DFT results

We ran r²SCAN on YCo$_{2}$B$_{6}$ [No. 71] and found that its elastic shear modulus is 150.8 GPa and its Young's modulus E is 374 GPa.
When amorphous Ca$_{60}$Al$_{40}$ is calculated with r²SCAN (remark: a learned potential made the glass), the Kubo-Greenwood resistivity at 300 K is 236 uOhm cm.
We ran r2SCAN with HSE06 band edges on a H$_{\mathrm{i}}$ center in CdBeS$_{2}$ [No. 33] (in the growth that favours it most) and found that its defect formation energy with E$_{F}$ halfway between the VBM and CBM is 1.98 eV.
When Sr$_{6}$Ta$_{2}$O$_{11}$ [No. 1] is calculated with HSE06, the theoretical smallest direct band-gap energy E$_{g}$,dir is 5.30 eV, the theoretical band gap in the presence of spin-orbit coupling is 5.23 eV and the theoretical direct gap E$_{g}$,dir with spin-orbit coupling included is 5.30 eV.
When Cs3BiF6 [P21/c] is calculated with r2SCAN shifted to the HSE06 gap, the n$_{∞}$ is 1.55, the high-frequency relative permittivity is 2.40, the n at 589 nm is 1.57, the zero-frequency electronic birefringence Δn(0) is 0.004, the birefringence Δn at 589 nm is 0.004 and the Abbe number (ν$_{d}$) is 49.
When TiHfSSe$_{3}$ [No. 156] (at 0.5 GPa) is calculated with LDA (VWN), the density of states within about 0.2 eV of the Fermi energy is 0.185 states/eV per atom.
When Y3Zr [P-6m2] is calculated with r²SCAN, the bulk modulus B is 50 GPa.
We ran r²SCAN on an amorphous SiO$_{2}$/HfO$_{2}$ stack with a layer of thulium oxide (remark: a learned potential made the glass) and found that its ΔV$_{th}$ is -0.266 V, its thickness increase is 2.54 Å and its energy difference ΔE per cation relative to the parent oxide crystal is 0.171 eV.